First-principles data

formula; space group; functional; result
LiBaGaAs2; C2/m; r2SCAN; "Ba NQCC (absolute value) 30.6 MHz; highest zero-field quadrupole resonance frequency of the Ba nuclei 16.3 MHz; electric field gradient V_zz at Ga -2.14 ×10²¹ V/m²; (V_xx − V_yy)/V_zz at the Ga site 0.01; Ga NQCC (absolute value) 8.85 MHz; highest zero-field quadrupole resonance frequency of the Ga nuclei 4.43 MHz"
SrGa2Te2Se2; Cccm; r2SCAN+rVV10; "Ga NQCC (absolute value) 8.03 MHz; highest zero-field quadrupole resonance frequency of the Ga nuclei 4.04 MHz; electric field gradient V_zz at Te -34.7 ×10²¹ V/m²; (V_xx − V_yy)/V_zz at the Te site 0.61; electric field gradient V_zz at Se -21.5 ×10²¹ V/m²; (V_xx − V_yy)/V_zz at the Se site 0.38"
TaMnPd14; P4/mmm; r2SCAN; "Mn NQCC (absolute value) 1.30 MHz; highest zero-field quadrupole resonance frequency of the Mn nuclei 0.391 MHz"
CuMg14AlO16; P4/mmm; r2SCAN; "Al NQCC (absolute value) 10.8 MHz; highest zero-field quadrupole resonance frequency of the Al nuclei 3.23 MHz"
Ti2MnAg; P4/mmm; r2SCAN; "Mn NQCC (absolute value) 22.0 MHz; highest zero-field quadrupole resonance frequency of the Mn nuclei 6.60 MHz; electric field gradient V_zz at Ag -4.67 ×10²¹ V/m²; (V_xx − V_yy)/V_zz at the Ag site 0.00"
MnInAlS4; Imma; r2SCAN; "In NQCC (absolute value) 37.8 MHz; highest zero-field quadrupole resonance frequency of the In nuclei 5.90 MHz; electric field gradient V_zz at Al -0.77 ×10²¹ V/m²; (V_xx − V_yy)/V_zz at the Al site 0.84; Al NQCC (absolute value) 2.73 MHz; highest zero-field quadrupole resonance frequency of the Al nuclei 0.741 MHz"
CaZnVF6; P-31c; r2SCAN+U; "Zn NQCC (absolute value) 3.41 MHz; highest zero-field quadrupole resonance frequency of the Zn nuclei 1.02 MHz; electric field gradient V_zz at V 0.68 ×10²¹ V/m²; (V_xx − V_yy)/V_zz at the V site 0.00; V NQCC (absolute value) 0.857 MHz; highest zero-field quadrupole resonance frequency of the V nuclei 0.184 MHz"
CsK2Au3P2; R-3m; r2SCAN+rVV10; "K NQCC (absolute value) 0.330 MHz; highest zero-field quadrupole resonance frequency of the K nuclei 0.165 MHz; electric field gradient V_zz at P -0.87 ×10²¹ V/m²; (V_xx − V_yy)/V_zz at the P site 0.00"
LaNi3Ga2; P6/mmm; r2SCAN; "Ni NQCC (absolute value) 4.18 MHz; highest zero-field quadrupole resonance frequency of the Ni nuclei 2.11 MHz; electric field gradient V_zz at Ga -7.78 ×10²¹ V/m²; (V_xx − V_yy)/V_zz at the Ga site 0.00; Ga NQCC (absolute value) 32.1 MHz; highest zero-field quadrupole resonance frequency of the Ga nuclei 16.1 MHz"
AlGePo; R-3m; r2SCAN+rVV10; "Ge NQCC (absolute value) 34.6 MHz; highest zero-field quadrupole resonance frequency of the Ge nuclei 5.76 MHz; electric field gradient V_zz at Po -14.9 ×10²¹ V/m²; (V_xx − V_yy)/V_zz at the Po site 0.00"
La2MgIn8; P4/mmm; r2SCAN; "Mg NQCC (absolute value) 1.51 MHz; highest zero-field quadrupole resonance frequency of the Mg nuclei 0.453 MHz"
BaSrSn; Pnma; r2SCAN; "Sr NQCC (absolute value) 15.5 MHz; highest zero-field quadrupole resonance frequency of the Sr nuclei 2.57 MHz; electric field gradient V_zz at Sn 1.89 ×10²¹ V/m²; (V_xx − V_yy)/V_zz at the Sn site 0.77"
La2ScNiIr2Sn3; Amm2; r2SCAN; "Sc NQCC (absolute value) 15.3 MHz; highest zero-field quadrupole resonance frequency of the Sc nuclei 2.97 MHz; electric field gradient V_zz at Ni 3.11 ×10²¹ V/m²; (V_xx − V_yy)/V_zz at the Ni site 0.24; Ni NQCC (absolute value) 12.2 MHz; highest zero-field quadrupole resonance frequency of the Ni nuclei 6.16 MHz"
HfZrZn2; P4/mmm; r2SCAN; "Zr NQCC (absolute value) 0.842 MHz; highest zero-field quadrupole resonance frequency of the Zr nuclei 0.253 MHz; electric field gradient V_zz at Zn -0.10 ×10²¹ V/m²; (V_xx − V_yy)/V_zz at the Zn site 0.64; Zn NQCC (absolute value) 0.296 MHz; highest zero-field quadrupole resonance frequency of the Zn nuclei 0.083 MHz"
Sr8PdGa2; C2/m; r2SCAN+rVV10; "Ga NQCC (absolute value) 12.4 MHz; highest zero-field quadrupole resonance frequency of the Ga nuclei 6.46 MHz"
CsLi2AcSb2; P-3m1; r2SCAN+rVV10; "Sb NQCC (absolute value) 25.5 MHz; highest zero-field quadrupole resonance frequency of the Sb nuclei 7.66 MHz"
Hf2ZnAl; Amm2; r2SCAN; "Al NQCC (absolute value) 7.98 MHz; highest zero-field quadrupole resonance frequency of the Al nuclei 2.39 MHz"
ZrTiAs; I4/mmm; r2SCAN; "Ti NQCC (absolute value) 18.1 MHz; highest zero-field quadrupole resonance frequency of the Ti nuclei 3.88 MHz; electric field gradient V_zz at As 1.55 ×10²¹ V/m²; (V_xx − V_yy)/V_zz at the As site 0.00; As NQCC (absolute value) 11.6 MHz; highest zero-field quadrupole resonance frequency of the As nuclei 5.82 MHz"
YAt2Br; C2/m; r2SCAN+rVV10; "Br NQCC (absolute value) 74.4 MHz; highest zero-field quadrupole resonance frequency of the Br nuclei 37.5 MHz"
Al(SO4)(OH)·3H2O; P-1; r2SCAN+rVV10; "S NQCC (absolute value) 3.55 MHz; highest zero-field quadrupole resonance frequency of the S nuclei 1.98 MHz"
C10H6ClNO2; P21/c; r2SCAN+rVV10; "Cl NQCC (absolute value) 68.5 MHz; highest zero-field quadrupole resonance frequency of the Cl nuclei 34.3 MHz"
CoPd; P4/mmm; r2SCAN; "Pd NQCC (absolute value) 30.0 MHz; highest zero-field quadrupole resonance frequency of the Pd nuclei 9.00 MHz"
Sr2CoSnO6; P4/mmm; r2SCAN+U; "Co NQCC (absolute value) 127 MHz; highest zero-field quadrupole resonance frequency of the Co nuclei 27.2 MHz; electric field gradient V_zz at Sn 8.66 ×10²¹ V/m²; (V_xx − V_yy)/V_zz at the Sn site 0.04"
Rb2NaI3; Immm; r2SCAN+rVV10; "Na NQCC (absolute value) 1.02 MHz; highest zero-field quadrupole resonance frequency of the Na nuclei 0.540 MHz"
CsLiRe2O8; P-3m1; r2SCAN; "Li NQCC (absolute value) 0.011 MHz; highest zero-field quadrupole resonance frequency of the Li nuclei 0.005 MHz; electric field gradient V_zz at Re 7.44 ×10²¹ V/m²; (V_xx − V_yy)/V_zz at the Re site 0.00; Re NQCC (absolute value) 349 MHz; highest zero-field quadrupole resonance frequency of the Re nuclei 105 MHz"
Zr6RuPd; I4/mmm; r2SCAN; "Pd NQCC (absolute value) 43.5 MHz; highest zero-field quadrupole resonance frequency of the Pd nuclei 13.0 MHz"
LiBeSb; P63mc; r2SCAN; "Be NQCC (absolute value) 0.128 MHz; highest zero-field quadrupole resonance frequency of the Be nuclei 0.064 MHz; electric field gradient V_zz at Sb 2.65 ×10²¹ V/m²; (V_xx − V_yy)/V_zz at the Sb site 0.00; Sb NQCC (absolute value) 34.8 MHz; highest zero-field quadrupole resonance frequency of the Sb nuclei 10.4 MHz"
CaCu2Au10; Fmmm; r2SCAN; "Cu NQCC (absolute value) 15.3 MHz; highest zero-field quadrupole resonance frequency of the Cu nuclei 7.94 MHz"
BiZnInS4; Imma; r2SCAN; "Zn NQCC (absolute value) 0.801 MHz; highest zero-field quadrupole resonance frequency of the Zn nuclei 0.217 MHz; electric field gradient V_zz at In -1.97 ×10²¹ V/m²; (V_xx − V_yy)/V_zz at the In site 0.25; In NQCC (absolute value) 36.8 MHz; highest zero-field quadrupole resonance frequency of the In nuclei 6.11 MHz"
LiHgInBr4; C2/m; r2SCAN+rVV10; "In NQCC (absolute value) 37.9 MHz; highest zero-field quadrupole resonance frequency of the In nuclei 6.26 MHz"
Gd2CuZnAs2O2; P-4m2; r2SCAN; "Cu NQCC (absolute value) 6.45 MHz; highest zero-field quadrupole resonance frequency of the Cu nuclei 3.23 MHz; electric field gradient V_zz at Zn 0.00 ×10²¹ V/m²; electric field gradient V_zz at As -8.76 ×10²¹ V/m²; (V_xx − V_yy)/V_zz at the As site 0.64; As NQCC (absolute value) 65.9 MHz"
C22H18CuLu2N2O18; P-1; r2SCAN+rVV10; "Lu NQCC (absolute value) 492 MHz; highest zero-field quadrupole resonance frequency of the Lu nuclei 103 MHz; electric field gradient V_zz at Cu -8.51 ×10²¹ V/m²; (V_xx − V_yy)/V_zz at the Cu site 0.54; Cu NQCC (absolute value) 45.3 MHz; highest zero-field quadrupole resonance frequency of the Cu nuclei 23.7 MHz"